Calculated properties

1. hexagonal Ba2Li2PSb (space group P-6m2, no. 187): PET-OMat-S (machine-learned potential) cell volume 174.4 Å³, number of formula units Z 1
2. hexagonal SnPb2Rh3 (space group P6/mmm, no. 191): r²SCAN cell volume 122.9 Å³, number of atoms in the cell 6
3. orthorhombic FeCuSeS (space group I212121, no. 24): r²SCAN cell volume 311.5 Å³, number of formula units Z 4
4. orthorhombic V2SiO5 (space group Fddd, no. 70): r2SCAN+U cell volume (64 atoms) 718.1 Å³, volume per atom 11.22 Å³
5. orthorhombic Mn3P (space group Cmcm, no. 63): MACE-MPA-0 (machine-learned potential) (remark: not the ground state) cell volume (16 atoms) 184.4 Å³, volume per atom 11.53 Å³
6. Na2CuSnCl6 (space group R3): r²SCAN cell volume (hexagonal axes, 30 atoms) 712.8 Å³
7. monoclinic WGeAs (space group C2/m, no. 12): GGA-PBEsol cell volume (12 atoms) 198.8 Å³
8. tetragonal PtNb2Hf (space group P42/mmc, no. 131): r²SCAN cell volume (Z = 2) 143.6 Å³
9. orthorhombic Ni3CoSi8 (space group Pmmm, no. 47): GFN1-xTB (tight binding) cell volume (12 atoms) 174.5 Å³, volume per atom 14.55 Å³
10. rhombohedral CdPbAgNaCl6 (space group R3, no. 146): GGA-PBEsol cell volume (hexagonal axes, 30 atoms) 767.5 Å³
11. rock-salt SiC (space group Fm-3m, no. 225): PBEsol+D3(BJ) cell volume 64.79 Å³, number of atoms in the cell 8
12. Ti5Zn2Al (space group I4/mmm): GGA-PBEsol cell volume (16 atoms) 247.7 Å³
13. orthorhombic AlYC (space group Cmcm, no. 63): r²SCAN cell volume 196.6 Å³, number of formula units Z 4, volume per atom 16.38 Å³
14. tetragonal Au2RhSc (space group P4/mmm, no. 123): r²SCAN cell volume 66.14 Å³, number of formula units Z 1, volume per atom 16.53 Å³
15. orthorhombic SiGe (space group Pmma, no. 51): GGA-PBEsol cell volume 85.12 Å³, number of formula units Z 2
16. monoclinic InPt2La6 (space group C2/m, no. 12): r²SCAN cell volume (Z = 2) 537.5 Å³